First-principles data

crystal & theory & RPA relative energy of the ZrBeSi-type structure [meV atom⁻¹] & magnitude of the RPA energy difference from the ZrBeSi-type phase [meV atom⁻¹] \\
\hline
half-Heusler ScAuPb & the RPA on a second structure type (on r2SCAN's orbitals) & 107 & 107 \\